Calculated properties

Crystal, Space group, System, Method, Result
tungsten dinitride, No. 187, -1.2% biaxial strain in the (10-10) plane, DFT (PBEsol), total (electronic + ionic) dielectric constant 13
In3Sc2TmSe6, No. 12, -, r2SCAN+rVV10, cell volume per atom 26 Å3/atom